r²SCAN run on CePd2Ge2 [I4/mmm, #139] finished: mean Bader charge on cerium atoms = 1.60 e, mean Bader charge on palladium atoms = -0.59 e, mean Bader charge on germanium atoms = -0.21 e